DFT results

Task: estimate the HSE result for LiCu2SbS4 (I-42m) (remark: doubtful: it includes the strain energy of another functional's geometry).
Answer: ΔE_mix vs. I-42m Cu3SbS4 and I-42m Li3SbS4 -5.623 meV/atom